Computed values

Task: estimate the r2SCAN result for CdBa2As2 (space group Ibam, no. 72).
Answer: unit cell volume (20 atoms) 658.1 Å³

Task: estimate the rev-vdW-DF2 result for 1T-HfS2.
Answer: unit cell volume (3 atoms) 66.68 Å³ and volume per atom 22.23 Å³

Q: What does PET-OMAD-S (machine-learned potential) give for rock-salt LaSe?
A: The unit cell volume (Z = 4) is 218.2 Å³.

Q: What does N12-SX give for Zn2Hg2Se3Te (space group P3m1)?
A: The unit cell volume is 221.3 Å³ and the number of atoms in the cell is 8.

Task: estimate the r2SCAN+rVV10 result for In5AgS8 (space group F-43m, no. 216).
Answer: unit cell volume 1272 Å³, number of formula units Z 4 and volume per atom 22.72 Å³

Q: What does RPBE give for defect chalcopyrite In2HgSe4?
A: The unit cell volume (Z = 2) is 455.7 Å³.

Task: estimate the PET-OMat-S (machine-learned potential) result for CdCN2 (space group R-3m).
Answer: unit cell volume (hexagonal axes, Z = 3) 164.7 Å³

Q: What does r2SCAN+SOC give for V3Ti (space group Fm-3m, no. 225)?
A: The unit cell volume is 226.0 Å³ and the number of atoms in the cell is 16.

Task: estimate the HISS result for PdTa4 (space group Fmmm, no. 69).
Answer: unit cell volume (20 atoms) 347.2 Å³

Task: estimate the HSE06 result for Zn3Cd2SSe4 (space group C2, no. 5).
Answer: unit cell volume 492.6 Å³ and number of formula units Z 2

Task: estimate the MACE-MPA-0 (machine-learned potential) result for LaMoGe3 (space group P63/mmc).
Answer: unit cell volume 200.6 Å³, number of atoms in the cell 10 and volume per atom 20.06 Å³

Task: estimate the r2SCAN result for Al2Zn7Sc3 (space group R-3m, no. 166).
Answer: unit cell volume (hexagonal axes, Z = 3) 588.6 Å³

Q: What does PET-MAD-S 1.6 (machine-learned potential) give for Al2Ga3InP6 (space group Cm, no. 8)?
A: The unit cell volume is 509.1 Å³ and the number of atoms in the cell is 24.

Task: estimate the LDA result for Sr2InNbO6 (space group P21/c).
Answer: unit cell volume 258.0 Å³ and number of atoms in the cell 20

Task: estimate the PET-OMAD-S (machine-learned potential) result for GaAlSeS2 (space group Cm).
Answer: unit cell volume (Z = 4) 395.1 Å³

Q: What does r2SCAN give for SnPbSe2 (space group R-3m, no. 166)?
A: The unit cell volume (hexagonal axes, Z = 3) is 340.9 Å³.

Task: estimate the r2SCAN+D3(BJ) result for WAgO3 (space group Pm-3m, no. 221).
Answer: unit cell volume (5 atoms) 58.76 Å³

Task: estimate the MACE-MPA-0 (machine-learned potential) result for ZnBe2Mg2Te5 (space group R3m, no. 160).
Answer: unit cell volume (hexagonal axes, Z = 3) 682.4 Å³

Q: What does r2SCAN give for CuCoTiO4 (space group Imma)?
A: The unit cell volume (28 atoms) is 299.3 Å³.

Task: estimate the PBEsol result for VSeTe (space group C2/m, no. 12).
Answer: unit cell volume (Z = 4) 266.8 Å³

Task: estimate the r2SCAN result for Cu3CoPt2Ti2 (space group Pm, no. 6).
Answer: unit cell volume (8 atoms) 106.1 Å³

Q: What does Stillinger-Weber (force field) give for ZnCd2Se3 (space group Imm2, no. 44)?
A: The unit cell volume is 311.3 Å³ and the number of formula units Z is 2.

Task: estimate the r2SCAN result for K2MgMo2O8·2H2O (space group P-1, no. 2).
Answer: unit cell volume 249.5 Å³ and number of atoms in the cell 19

Q: What does r2SCAN give for Rh3Co7Fe8 (space group P4/mbm, no. 127)?
A: The unit cell volume is 432.7 Å³ and the number of atoms in the cell is 36.